First-principles data

* rubidium lithium zinc fluoride (Rb3LiZn2F8) [P-3m1]: r²SCAN shifted to the HSE06 gap n(E ⊥ c) at 589 nm 1.44, c-axis refractive index at 589 nm 1.45